First-principles data

r2SCAN gives orthorhombic ZnAlPS [Pca2₁, No. 29] a total magnetic moment of 0.00 μB/formula unit.
r2SCAN+U gives rhombohedral V₃Tc₂F₁₅ [R32, No. 155] a net moment of 2.0 μB per formula unit.
r2SCAN+U+rVV10 gives monoclinic AuCrF₇ [P2₁, No. 4] a total magnetic moment of 0.00 μB/formula unit.
r2SCAN+U predicts that orthorhombic Ca₂FeO₄ [Cmce, No. 64] has a total spin moment of 0.00 μB per formula unit.
r2SCAN+rVV10 gives tetragonal K₂ThCl₆ [I4/mmm, No. 139] a net moment per formula unit of 0.00 μB.
r2SCAN gives tetragonal LiNb₂VRh₄Sb₃Te [P4̄2m, No. 111] a net moment of 1.00 μB per formula unit.
r2SCAN+rVV10 gives tetragonal SrTa₂Cl₁₂ [P4/nbm, No. 125] a total magnetic moment of 0.00 μB per formula unit.
r2SCAN+rVV10 gives tetragonal MgMoF₈ [P4̄2₁m, No. 113] a net moment of 0.00 μB per formula unit.